Computed values

Task: estimate the HSE06 result for SnFe₅ (P-3m1, No. 164).
Answer: total spin moment 14.09 μB per formula unit